Crystal, Space group, Method, Result
Mg₄RhIrSi₂, P-6m2, r2SCAN, conventional cell volume 133.1 Å³; number of atoms in the cell 8
RhAl₅, P-62m, MACE-MPA-0 (machine-learned potential), conventional cell volume (Z = 1) 90.02 Å³
PtIn₈O₈, Fm-3m, r2SCAN, unit cell volume (Z = 4) 1079 Å³
TlCa2TaO6, P21/c, r2SCAN+rVV10, cell volume V 257.0 Å³; number of formula units Z 2
HoRuB2, Pnma, r2SCAN, volume of the unit cell 195.8 Å³; number of formula units Z 4
Ti8C5, R-3m, GFN1-xTB (tight binding), "conventional cell volume (hexagonal axes, 39 atoms) 461.8 Å³; volume per atom 11.84 Å³"
Cu2MgSiSe4, I-42m, r2SCAN+rVV10, unit cell volume 346.6 Å³; number of atoms in the cell 16
Ca₃Er₄Rh₂Po₂, Imm2, r2SCAN, volume of the conventional unit cell 621.7 Å³; number of atoms in the cell 22